Formula; Space group; Case; Method; Result
lautite (CuAsS); Pnma, No. 62; holes; HSE06 + SOC; "Seebeck coefficient at 300 K and a carrier concentration of 1e+18 cm⁻³ 404 μV K⁻¹; Seebeck coefficient at 300 K and a carrier concentration of 1e+19 cm⁻³ 218 μV K⁻¹; Seebeck coefficient at 300 K and a carrier concentration of 1e+20 cm⁻³ 92 μV K⁻¹; Seebeck coefficient at 300 K and a carrier concentration of 1e+21 cm⁻³ 43 μV K⁻¹"
beta-Zn2V2O7; C2/m; electrons; HSE06 + SOC; "Seebeck coefficient at 300 K and a carrier concentration of 1e+18 cm⁻³ -627 μV K⁻¹; Seebeck coefficient at 300 K and a carrier concentration of 1e+19 cm⁻³ -431 μV K⁻¹; Seebeck coefficient at 300 K and a carrier concentration of 1e+20 cm⁻³ -255 μV K⁻¹; Seebeck coefficient at 300 K and a carrier concentration of 1e+21 cm⁻³ -132 μV K⁻¹"
GaGeO3; P-31m, No. 162; electrons; HSE06 + SOC; "Seebeck coefficient at 300 K and a carrier concentration of 1e+18 cm⁻³ -339 μV K⁻¹; Seebeck coefficient at 300 K and a carrier concentration of 1e+19 cm⁻³ -157 μV K⁻¹; Seebeck coefficient at 300 K and a carrier concentration of 1e+20 cm⁻³ -43 μV K⁻¹"
GaCuOS; P21/c, No. 14; holes; HSE06 + SOC; "Seebeck coefficient at 300 K and a carrier concentration of 1e+18 cm⁻³ 686 μV K⁻¹; Seebeck coefficient at 300 K and a carrier concentration of 1e+19 cm⁻³ 488 μV K⁻¹; Seebeck coefficient at 300 K and a carrier concentration of 1e+20 cm⁻³ 294 μV K⁻¹; Seebeck coefficient at 300 K and a carrier concentration of 1e+21 cm⁻³ 114 μV K⁻¹"